First-principles data

La$_4$NiCo$_3$O$_{12}$ (space group P-1, no. 2), at 600 K | r2SCAN+U | median mean free path of heat-carrying phonons: 7.3 nm | median group speed of heat-conducting phonon modes: 2.7 km s⁻¹ | median lifetime of heat-carrying phonons: 2.7 ps